DFT results

tetragonal Sr₂Ga₅Ge₃ (No. 115) by DFT (r2SCAN) → ΔE_hull 85 meV/atom, cohesive energy per atom 3.30 eV per atom, total DOS at the Fermi energy 0.25 per eV per atom, unrenormalized Sommerfeld coefficient γ0 5.9 mJ/(mol K²), density 5.66 g cm⁻³